DFT results

When BeZn4SSe4 in R3m is calculated with PBEsol, the cell volume V (hexagonal axes, Z = 3) is 618.5 Å³ and the volume per atom is 20.62 Å³.

When Ga6AsSb5 in Cm is calculated with PET-OMat-S (machine-learned potential), the cell volume V is 694.2 Å³ and the number of formula units Z is 2.

When ScGe2SbSe5 in P3m1 is calculated with LDA, the cell volume V is 204.8 Å³ and the number of atoms in the cell is 9.

We ran r2SCAN on Y3Hf5N8 in R-3m and found that its cell volume V (hexagonal axes, 48 atoms) is 601.0 Å³.